| Formula | Space group | System | Functional | Result | experiment |
|---|---|---|---|---|---|
| CdCa2As2 | Cmc2_1 | - | r2SCAN and r2SCAN+rVV10 | index of refraction for a-polarized light 3.037; refractive index for light polarized along the b axis 3.082; n_c 2.990 | - |
| La4NiCo3O12 | P-1 | - | r2SCAN+U | vibrational Helmholtz free energy at 50 K 59 meV per atom; vibrational Helmholtz free energy at 100 K 57 meV per atom; vibrational Helmholtz free energy at 200 K 47 meV per atom; vibrational Helmholtz free energy at 298 K 29 meV per atom; vibrational Helmholtz free energy at 600 K -63 meV per atom; vibrational Helmholtz free energy at 1000 K -242 meV per atom | - |
| TbTlTe2 | R-3m | - | r2SCAN and r2SCAN+rVV10 | ε_s 20.4 | - |
| Ca3GeO5 | P-43m | -0.5% (001) biaxial strain | HSEsol | calculated smallest valence-to-conduction band gap at the same k-point 4.041 eV | - |
| rubidium cobalt trifluoride (RbCoF3) | Pm-3m | - | r2SCAN+U | incompressibility 81 GPa | bulk modulus = 80.13 GPa (cubic perovskite, 295 K, adiabatic, from single-crystal elastic constants, ultrasonic pulse) |
| InNi3Mg2 | P6_3/mmc | - | DFT (r2SCAN) | 3d-projected local density of states at the Fermi level per eV per nickel atom 0.65; 5s-projected local density of states at the Fermi level per eV per indium atom 0.15; 5p-projected local density of states at the Fermi level per eV per indium atom 0.38 | - |
| TlCsSeO4 | I-4 | - | r2SCAN+rVV10 | heat of formation -1.17 eV atom⁻¹ | - |
| beryllium telluride (BeTe) | R-3m | - | r2SCAN+rVV10 | calculated smallest same-k valence-to-conduction gap with SOC 2.75 eV | BeTe (zinc blende, F-43m): smallest direct gap = 4.1 eV (300 K, optical reflection) |
| Ga5IrFe4 | P4/mmm | - | SevenNet-l3i5 (machine-learned potential) | incompressibility 122 GPa | - |
| VAgOF4 | P2_1/c | - | DFT (r2SCAN) | G-modulus 11.7 GPa; Young's modulus (Y) 30.7 GPa; Poisson's ratio (μ) 0.31; crystallographic density D_x 4.56 g/cc; bulk modulus 26.1 GPa; universal anisotropy factor A_U 0.68 | - |
| ordered Sc0.4Al0.6N | Imm2 | - | MACE-MPA-0 (machine-learned potential) | heat of formation -1.46 eV atom⁻¹ | - |
| Ga2MnSe2S2 | P1 | - | DFT (r2SCAN) | V/N 23.5 A^3/atom | - |